## Al1 Na1 Te2 (space group No. 164)
MACE-MPA-0 (machine-learned potential) results
conventional cell volume (Z = 1): 109.0 Å³
volume per atom: 27.24 Å³

## As1 Mg1 Pd4 Pt1 (space group No. 123)
r²SCAN results
unit cell volume (7 atoms): 110.2 Å³
volume per atom: 15.74 Å³

## As4 Sb1 Sc5 (space group No. 71)
GGA-PBEsol results
volume of the unit cell: 414.4 Å³
number of formula units Z: 2
volume per atom: 20.72 Å³

## lithium cyanamide (Li₂CN₂) (space group No. 166)
HSE results
cell volume V (hexagonal axes, Z = 3): 159.2 Å³
volume per atom: 10.61 Å³

## Ti5WFe4 (space group P4/mmm)
r²SCAN results
conventional cell volume (10 atoms): 133.7 Å³

## alpha-tungsten trioxide (space group No. 129)
r²SCAN results
unit cell volume (Z = 2): 111.5 Å³

## yuanjiangite (AuSn)
LDA results
unit-cell volume (Z = 2): 87.88 Å³

## Pd1 Sn1 Th1 (space group No. 186)
r²SCAN results
volume of the conventional unit cell: 460.3 Å³
number of atoms in the cell: 18

## Ca1 Cu2 Sn2 (space group No. 129)
SevenNet-0 (machine-learned potential) results
conventional cell volume (10 atoms): 215.4 Å³
volume per atom: 21.54 Å³

## TaPt (space group P4/mmm)
WC results
unit cell volume: 31.84 Å³
number of formula units Z: 1
volume per atom: 15.92 Å³

## ordered ZrSe₁.₂₅S₀.₇₅ (space group No. 1)
PET-MAD-S 1.6 (machine-learned potential) results
cell volume: 273.9 Å³
number of atoms in the cell: 12

## B1 Ga2 P3 (space group No. 44)
MACE-MPA-0+D3(BJ) (machine-learned potential) results
unit cell volume: 202.5 Å³
number of formula units Z: 2
volume per atom: 16.88 Å³

## Mg2ZnS2Te (space group Cmc21)
MS-B86bl results
unit cell volume (Z = 4): 605.6 Å³
volume per atom: 25.23 Å³

## O4 Y2 Zn1 (space group No. 227)
r²SCAN results
volume of the conventional unit cell (56 atoms): 795.2 Å³

## B4 Eu1 W1 (space group No. 65)
r²SCAN results
cell volume V (Z = 4): 261.8 Å³

## Al1 Ti6 W5 (space group No. 71)
r²SCAN results
unit-cell volume: 384.3 Å³
number of formula units Z: 2